Computed values

## hexagonal Na3Pd3In2 (P-62m, hexagonal)
r2SCAN meta-GGA results
interband ε2 (3 eV): 8.2
interband ε2 (5 eV): 3.7

## tetragonal Zr2Cu3 (P4/nmm, tetragonal)
r2SCAN meta-GGA results
interband ε2 (3 eV): 14
interband ε2 (5 eV): 11

## hexagonal CaPd2Al3 (P6/mmm, hexagonal)
r2SCAN meta-GGA results
interband ε2 (3 eV): 6.8
interband ε2 (5 eV): 7.4

## CsCu4Se3 (P4/mmm)
r2SCAN meta-GGA results
interband ε2 (0.5 eV): 4.9
interband ε2 (0.75 eV): 2.3
interband ε2 (1 eV): 2.7
interband ε2 (1.25 eV): 1.6
interband ε2 (1.5 eV): 2.7
interband ε2 (2 eV): 1.4